First-principles data

Ag1 Bi1 Ca1 F6 [P4<sub>2</sub>nm, tetragonal], hole transport; HSE06+SOC (remark: The holes are so heavy that they may hop rather than move in bands, which the calculation assumes); peak τ-scaled power factor σS²/τ at room temperature 8.2 ×10¹⁰ W/(m K² s); peak τ-scaled power factor σS²/τ at 600 K 8.0 ×10¹⁰ W/(m K² s); peak τ-scaled power factor σS²/τ at 900 K 6.5 ×10¹⁰ W/(m K² s)
In3PS3 [Pmn21]; r2SCAN+rVV10; K<sub>0</sub> 33 GPa
TiAl<sub>3</sub>(001) (I4/mmm)/YNiBi(110) (F-43m); r2SCAN+rVV10 with HSE06 band edges (remark: this method failed a lab check: a barrier's change between two metals on one substrate); Schottky barrier height for electrons 0.23 eV; Schottky barrier height for holes -0.01 eV
I1 S1 Sr1 [C2/m, monoclinic]; r²SCAN; E<sub>g</sub> (r2SCAN, no SOC) 2.94 eV
Al3 Rh1 Zr2 [P6<sub>3</sub>/mmc, hexagonal]; r²SCAN; μ_Zr 0.59 μB; μ_Rh 0.20 μB
Mg1 Te1 [R3m, rhombohedral], P = 0.5 GPa; PET-OMat-S (machine-learned potential); average lattice thermal conductivity at room temperature 9.163 W/m-K; lattice contribution to the thermal conductivity normal to the c axis at room temperature 9.208 W/m-K; lattice contribution to the c-axis thermal conductivity at room temperature 9.074 W/m-K; κ<sub>l</sub>,avg (300 K, no isotope scattering) 9.442 W/m-K
PSF3 [Pmn21]; HSE06+D3 (remark: without LO-TO splitting); highest optical phonon frequency at Γ 960 1/cm
As1 Ga1, Mg on the Ga site complexed with S on the As site; HSE; total magnetic moment in charge state 0 0 μB
Cu2 In1 [Cmcm, orthorhombic], P = 2 GPa; PET-MAD-S 1.6 (machine-learned potential) (remark: without LO-TO splitting); highest optical phonon frequency at Γ 212 1/cm
Ac2 Ag1 O8 Os1 [P-1, triclinic]; r²SCAN; unscreened Drude plasma frequency ħω_p 2.00 eV; smallest eigenvalue of the unscreened plasma frequency tensor 0.83 eV; energy of the lowest-lying plasmon 1.03 eV; onset of interband transitions 0.78 eV; width of the transparent window on the high-energy side of the plasmon 0.00 eV; percentage of solar radiation absorbed by an opaque slab 68 %
Sc3RuPt2Ga3 [P-62m]; PBEsol+SOC; critical temperature T<sub>c</sub> (Coulomb pseudopotential μ* = 0.10) 1.9 K; critical temperature T<sub>c</sub> (Coulomb pseudopotential μ* = 0.16) 0.59 K
double perovskite Sr<sub>2</sub>NdSbO<sub>6</sub>, T/K = 600; r²SCAN; upper cut-off frequency enclosing 50% of the integrated spectral thermal conductivity κ(ω) 56 1/cm; upper cut-off frequency enclosing 90% of the integrated spectral thermal conductivity κ(ω) 248 1/cm